At the r2SCAN + spin-orbit coupling level, free holes in BaPdS₂ (space group Cmcm) (remark: The undoped crystal's own electrons and holes change the coefficient by 10 μV/K or more up to 10¹⁸ per cm³ at 300 K, up to 10¹⁹ at 600 K and up to 10²⁰ at 900 K, and the second set's often at heavier doping and lower temperature too. Those values, of which some even have their sign reversed, hang on the gap, and on giving electrons and holes the same relaxation time. r2SCAN usually makes a gap too narrow. HSE06 gives these bands a gap of 1.19 eV) shows a thermoelectric power at 600 K and a carrier density of 1e+18 cm⁻³ of -93 uV/K, a thermoelectric power at 600 K and a carrier density of 1e+19 cm⁻³ of 152 uV/K, a thermoelectric power at 600 K and a carrier density of 1e+20 cm⁻³ of 311 uV/K and a thermoelectric power at 600 K and a carrier density of 1e+21 cm⁻³ of 125 uV/K. At the r2SCAN + spin-orbit coupling level, free holes in CuGe₂P₃ (space group Cc) (remark: The undoped crystal's own electrons and holes change the coefficient by 10 μV/K or more up to 10¹⁸ per cm³ at 300 K, up to 10¹⁹ at 600 K and up to 10²⁰ at 900 K, and the second set's often at heavier doping and lower temperature too. Those values, of which some even have their sign reversed, hang on the gap, and on giving electrons and holes the same relaxation time. r2SCAN usually makes a gap too narrow. HSE06 gives these bands a gap of 0.64 eV) shows a thermoelectric power at 600 K and a carrier density of 1e+18 cm⁻³ of 29 uV/K, a thermoelectric power at 600 K and a carrier density of 1e+19 cm⁻³ of 234 uV/K, a thermoelectric power at 600 K and a carrier density of 1e+20 cm⁻³ of 171 uV/K and a thermoelectric power at 600 K and a carrier density of 1e+21 cm⁻³ of 62 uV/K. At the HSE06 + spin-orbit coupling level, free holes in HP-Bi₂O₃ (space group P31c) shows a thermoelectric power at 600 K and a carrier density of 1e+18 cm⁻³ of 722 uV/K, a thermoelectric power at 600 K and a carrier density of 1e+19 cm⁻³ of 524 uV/K, a thermoelectric power at 600 K and a carrier density of 1e+20 cm⁻³ of 328 uV/K and a thermoelectric power at 600 K and a carrier density of 1e+21 cm⁻³ of 142 uV/K. According to HSE06 + spin-orbit coupling, free holes in AsRhS (space group Pca2₁) has a thermoelectric power at 600 K and a carrier density of 1e+18 cm⁻³ of 682 uV/K, a thermoelectric power at 600 K and a carrier density of 1e+19 cm⁻³ of 484 uV/K, a thermoelectric power at 600 K and a carrier density of 1e+20 cm⁻³ of 289 uV/K and a thermoelectric power at 600 K and a carrier density of 1e+21 cm⁻³ of 119 uV/K.